DFT results

We ran HSE06 hybrid DFT on CsCaNdBr6 in P-31c (remark: 4f levels left out) and found that its computed band gap Eg is 5.69 eV.